DFT results

Compound & Space group & System & Functional & Remark & Result \\
\hline
Zr2Mn4Al3C3 & No. 15 & - & DFT (r2SCAN) & metallic, and in good metals electrons carry most of the heat & B/G 1.16; longitudinal wave velocity 7.20 km s⁻¹; vt 4.57 km s⁻¹; vm 5.02 km s⁻¹; Debye temperature (ΘD) 641 K; κ_min 1.7 W/(m K) \\
GaSI & No. 29 & - & r²SCAN shifted to the HSE06 gap + SOC & - & index of refraction along a at a wavelength of 589 nm 2.23; refractive index along the b axis at 589 nm 2.46; RI at 589 nm (along c) 2.29 \\
Cs2GeF2Cl4 & No. 139 & pressure: 1 GPa & r²SCAN+D3(BJ) & - & direction-averaged optical dielectric constant 2.625; isotropically averaged refractive index n(λ → ∞) 1.620; ne − no -0.063 \\
NbGe & No. 198 & - & DFT (r2SCAN) & - & ε2 at 0.5 eV excluding the intraband (Drude) term 58; ε2 at 0.75 eV excluding the intraband (Drude) term 33; ε2 at 1 eV excluding the intraband (Drude) term 28; ε2 at 1.25 eV excluding the intraband (Drude) term 26; ε2 at 1.5 eV excluding the intraband (Drude) term 23; ε2 at 2 eV excluding the intraband (Drude) term 22 \\
CsCuPo3Se & No. 19 & - & r²SCAN+rVV10 & - & K0 20 GPa \\
Sr4RuO6 & R-3c & - & DFT (r2SCAN) & - & me* 7.20 m_e \\
CoPdGa2 & No. 123 & - & DFT (r2SCAN) & - & K0 168 GPa \\
Al2GeTe & I-42d & - & HSE06 + SOC & - & undoped Seebeck coefficient α at 900 K (scattering rate ∝ DOS) -52 μV/K \\